Task: estimate the r²SCAN+rVV10 result for SrLaSe2 (No. 166).
Answer: unscreened Drude plasma energy 3.80 eV, lowest unscreened intraband plasma energy over electric-field directions 3.38 eV, lowest plasmon energy 1.53 eV, transparency window width above the plasmon energy 0.00 eV, solar energy absorption of an opaque layer 62 % and visible transmittance T_vis at a film thickness of 10 nm 83 %

Q: What does r2SCAN give for Ta2PdAl3 (No. 194)?
A: The unscreened Drude plasma energy is 3.06 eV, the lowest unscreened intraband plasma energy over electric-field directions is 2.43 eV, the lowest plasmon energy is 19.93 eV, the solar energy absorption of an opaque layer is 44 %, the visible transmittance T_vis at a film thickness of 10 nm is 23 % and the width of the hyperbolic region is 0.00 eV.

Task: estimate the r2SCAN result for Pd2CuZn5 (No. 139).
Answer: unscreened Drude plasma energy 8.10 eV, lowest plasmon energy 12.55 eV, negative of the ratio of the real to the imaginary part of the permittivity at 633 nm 1.9, solar energy absorption of an opaque layer 22 %, visible transmittance T_vis at a film thickness of 10 nm 39 % and width of the hyperbolic region 0.00 eV

Q: What does r2SCAN give for Sc8Si3Te4Se (R-3m)?
A: The unscreened Drude plasma energy is 3.10 eV, the lowest unscreened intraband plasma energy over electric-field directions is 2.59 eV, the lowest plasmon energy is 16.54 eV, the solar energy absorption of an opaque layer is 59 %, the visible transmittance T_vis at a film thickness of 10 nm is 39 % and the width of the hyperbolic region is 0.00 eV.

Q: What does r2SCAN give for Zr6As2S (C2/m)?
A: The unscreened Drude plasma energy is 2.61 eV, the lowest unscreened intraband plasma energy over electric-field directions is 2.14 eV, the lowest plasmon energy is 18.35 eV, the solar energy absorption of an opaque layer is 45 %, the visible transmittance T_vis at a film thickness of 10 nm is 23 % and the width of the hyperbolic region is 0.00 eV.

Q: What does r2SCAN give for CuPSe2 (No. 62)?
A: The unscreened Drude plasma energy is 1.44 eV, the lowest unscreened intraband plasma energy over electric-field directions is 1.12 eV, the lowest plasmon energy is 17.83 eV, the solar energy absorption of an opaque layer is 68 %, the visible transmittance T_vis at a film thickness of 10 nm is 62 % and the width of the hyperbolic region is 0.00 eV.

Task: estimate the r2SCAN result for La2Au4Zn3Ge (No. 115).
Answer: unscreened Drude plasma energy 3.91 eV, lowest unscreened intraband plasma energy over electric-field directions 2.11 eV, lowest plasmon energy 11.71 eV, negative of the ratio of the real to the imaginary part of the permittivity at 633 nm 0.43, solar energy absorption of an opaque layer 34 % and visible transmittance T_vis at a film thickness of 10 nm 28 %

Q: What does r2SCAN give for Sc2CoCu2 (I4/mmm)?
A: The unscreened Drude plasma energy is 3.93 eV, the lowest unscreened intraband plasma energy over electric-field directions is 3.14 eV, the lowest plasmon energy is 13.40 eV, the solar energy absorption of an opaque layer is 48 %, the visible transmittance T_vis at a film thickness of 10 nm is 32 % and the width of the hyperbolic region is 0.00 eV.

Task: estimate the r2SCAN result for Zr2NiCu3Al2 (No. 156).
Answer: unscreened Drude plasma energy 3.00 eV, lowest unscreened intraband plasma energy over electric-field directions 1.85 eV, lowest plasmon energy 14.92 eV, solar energy absorption of an opaque layer 49 %, visible transmittance T_vis at a film thickness of 10 nm 22 % and width of the hyperbolic region 0.00 eV

Task: estimate the r2SCAN result for YIrC (No. 131).
Answer: unscreened Drude plasma energy 4.94 eV, lowest unscreened intraband plasma energy over electric-field directions 2.88 eV, lowest plasmon energy 16.62 eV, negative of the ratio of the real to the imaginary part of the permittivity at 633 nm 0.08, solar energy absorption of an opaque layer 45 % and visible transmittance T_vis at a film thickness of 10 nm 33 %

Task: estimate the r2SCAN result for Sc4Ga5Si2 (No. 10).
Answer: unscreened Drude plasma energy 3.75 eV, lowest unscreened intraband plasma energy over electric-field directions 3.28 eV, lowest plasmon energy 14.77 eV, solar energy absorption of an opaque layer 42 %, visible transmittance T_vis at a film thickness of 10 nm 22 % and width of the hyperbolic region 0.00 eV

Q: What does r2SCAN give for Fe2ZnGa (P4/mmm)?
A: The unscreened Drude plasma energy is 4.24 eV, the lowest unscreened intraband plasma energy over electric-field directions is 4.09 eV, the lowest plasmon energy is 16.38 eV, the solar energy absorption of an opaque layer is 46 %, the visible transmittance T_vis at a film thickness of 10 nm is 24 % and the width of the hyperbolic region is 0.00 eV.

Task: estimate the r2SCAN result for YMg5Rh (No. 63).
Answer: unscreened Drude plasma energy 4.07 eV, lowest unscreened intraband plasma energy over electric-field directions 3.26 eV, lowest plasmon energy 11.60 eV, negative of the ratio of the real to the imaginary part of the permittivity at 633 nm 0.73, solar energy absorption of an opaque layer 28 % and visible transmittance T_vis at a film thickness of 10 nm 27 %

Q: What does r2SCAN give for CuAgZn2 (No. 119)?
A: The unscreened Drude plasma energy is 8.74 eV, the lowest unscreened intraband plasma energy over electric-field directions is 7.20 eV, the lowest plasmon energy is 10.06 eV, the negative of the ratio of the real to the imaginary part of the permittivity at 633 nm is 1.2, the solar energy absorption of an opaque layer is 20 % and the visible transmittance T_vis at a film thickness of 10 nm is 29 %.

Q: What does r2SCAN give for CaAu4ZnIn2 (R-3m)?
A: The unscreened Drude plasma energy is 6.39 eV, the lowest unscreened intraband plasma energy over electric-field directions is 4.76 eV, the lowest plasmon energy is 10.84 eV, the negative of the ratio of the real to the imaginary part of the permittivity at 633 nm is 0.52, the solar energy absorption of an opaque layer is 26 % and the visible transmittance T_vis at a film thickness of 10 nm is 18 %.

Q: What does r²SCAN+rVV10 give for barium nitride (No. 164)?
A: The unscreened Drude plasma energy is 1.38 eV, the lowest unscreened intraband plasma energy over electric-field directions is 0.48 eV, the lowest plasmon energy is 8.50 eV, the solar energy absorption of an opaque layer is 70 %, the visible transmittance T_vis at a film thickness of 10 nm is 64 % and the width of the hyperbolic region is 0.01 eV.

Q: What does r2SCAN give for La2Pt5Si (No. 44)?
A: The unscreened Drude plasma energy is 4.06 eV, the lowest unscreened intraband plasma energy over electric-field directions is 2.24 eV, the lowest plasmon energy is 11.50 eV, the negative of the ratio of the real to the imaginary part of the permittivity at 633 nm is 0.26, the solar energy absorption of an opaque layer is 43 % and the visible transmittance T_vis at a film thickness of 10 nm is 28 %.

Task: estimate the r2SCAN result for TiPd6Cu (No. 123).
Answer: unscreened Drude plasma energy 4.38 eV, lowest unscreened intraband plasma energy over electric-field directions 4.17 eV, lowest plasmon energy 8.42 eV, negative of the ratio of the real to the imaginary part of the permittivity at 633 nm 0.06, solar energy absorption of an opaque layer 34 % and visible transmittance T_vis at a film thickness of 10 nm 11 %

Task: estimate the r2SCAN result for Ti2CoNi (No. 123).
Answer: unscreened Drude plasma energy 3.72 eV, lowest plasmon energy 8.31 eV, solar energy absorption of an opaque layer 45 %, visible transmittance T_vis at a film thickness of 10 nm 30 % and avg. Im ε_inter for λ from 800 to 2500 nm 37

Task: estimate the r2SCAN result for V3W (No. 71).
Answer: unscreened Drude plasma energy 6.55 eV, lowest unscreened intraband plasma energy over electric-field directions 5.68 eV, lowest plasmon energy 12.08 eV, solar energy absorption of an opaque layer 36 %, visible transmittance T_vis at a film thickness of 10 nm 18 % and width of the hyperbolic region 0.00 eV

Q: What does r2SCAN give for Ba2AuGa3Al4 (No. 115)?
A: The unscreened Drude plasma energy is 4.00 eV, the lowest unscreened intraband plasma energy over electric-field directions is 2.38 eV, the lowest plasmon energy is 11.92 eV, the solar energy absorption of an opaque layer is 41 %, the visible transmittance T_vis at a film thickness of 10 nm is 18 % and the width of the hyperbolic region is 0.00 eV.

Task: estimate the r2SCAN result for Ti2Co3 (No. 139).
Answer: unscreened Drude plasma energy 4.06 eV, lowest unscreened intraband plasma energy over electric-field directions 3.46 eV, lowest plasmon energy 15.45 eV, solar energy absorption of an opaque layer 47 %, visible transmittance T_vis at a film thickness of 10 nm 19 % and width of the hyperbolic region 0.00 eV

Task: estimate the r2SCAN result for CaZrB4 (No. 191).
Answer: unscreened Drude plasma energy 4.31 eV, lowest unscreened intraband plasma energy over electric-field directions 3.70 eV, lowest plasmon energy 18.70 eV, interband absorption onset energy 0.31 eV, solar energy absorption of an opaque layer 56 % and visible transmittance T_vis at a film thickness of 10 nm 36 %

Q: What does r2SCAN give for WMnRu2 (Fm-3m)?
A: The unscreened Drude plasma energy is 3.66 eV, the lowest plasmon energy is 10.15 eV, the solar energy absorption of an opaque layer is 41 %, the visible transmittance T_vis at a film thickness of 10 nm is 9 % and the avg. Im ε_inter for λ from 800 to 2500 nm is 29.

Task: estimate the r2SCAN result for Sc2As (No. 189).
Answer: unscreened Drude plasma energy 1.76 eV, lowest unscreened intraband plasma energy over electric-field directions 1.32 eV, lowest plasmon energy 9.57 eV, negative of the ratio of the real to the imaginary part of the permittivity at 633 nm 0.08, solar energy absorption of an opaque layer 54 % and visible transmittance T_vis at a film thickness of 10 nm 42 %

Task: estimate the r2SCAN result for SrIr2Ga2 (P4/nmm).
Answer: unscreened Drude plasma energy 3.78 eV, lowest unscreened intraband plasma energy over electric-field directions 2.43 eV, lowest plasmon energy 13.40 eV, negative of the ratio of the real to the imaginary part of the permittivity at 633 nm 0.09, solar energy absorption of an opaque layer 41 % and visible transmittance T_vis at a film thickness of 10 nm 21 %

Task: estimate the r2SCAN result for La8CoNiRh2 (Cmmm).
Answer: unscreened Drude plasma energy 2.66 eV, lowest unscreened intraband plasma energy over electric-field directions 2.36 eV, lowest plasmon energy 9.83 eV, negative of the ratio of the real to the imaginary part of the permittivity at 633 nm 0.35, solar energy absorption of an opaque layer 44 % and visible transmittance T_vis at a film thickness of 10 nm 33 %

Task: estimate the r2SCAN result for Cr2FeNi (No. 47).
Answer: unscreened Drude plasma energy 3.85 eV, lowest unscreened intraband plasma energy over electric-field directions 3.45 eV, lowest plasmon energy 13.49 eV, solar energy absorption of an opaque layer 41 %, visible transmittance T_vis at a film thickness of 10 nm 12 % and width of the hyperbolic region 0.00 eV

Q: What does r2SCAN give for BaMg4Zn (No. 51)?
A: The unscreened Drude plasma energy is 3.65 eV, the lowest unscreened intraband plasma energy over electric-field directions is 2.27 eV, the lowest plasmon energy is 9.61 eV, the negative of the ratio of the real to the imaginary part of the permittivity at 633 nm is 0.57, the solar energy absorption of an opaque layer is 32 % and the visible transmittance T_vis at a film thickness of 10 nm is 21 %.

Task: estimate the r2SCAN result for YPt4Ga2Al (No. 166).
Answer: unscreened Drude plasma energy 5.14 eV, lowest unscreened intraband plasma energy over electric-field directions 3.65 eV, lowest plasmon energy 16.93 eV, negative of the ratio of the real to the imaginary part of the permittivity at 633 nm 0.47, solar energy absorption of an opaque layer 34 % and visible transmittance T_vis at a film thickness of 10 nm 26 %

Q: What does r2SCAN give for Li2TiIr2ZnGa2 (No. 115)?
A: The unscreened Drude plasma energy is 4.17 eV, the lowest unscreened intraband plasma energy over electric-field directions is 3.40 eV, the lowest plasmon energy is 16.50 eV, the solar energy absorption of an opaque layer is 46 %, the visible transmittance T_vis at a film thickness of 10 nm is 21 % and the width of the hyperbolic region is 0.00 eV.

Task: estimate the r2SCAN result for Sc4GaC2S (No. 187).
Answer: unscreened Drude plasma energy 2.97 eV, lowest unscreened intraband plasma energy over electric-field directions 0.16 eV, lowest plasmon energy 14.60 eV, interband absorption onset energy 0.42 eV, solar energy absorption of an opaque layer 57 % and visible transmittance T_vis at a film thickness of 10 nm 36 %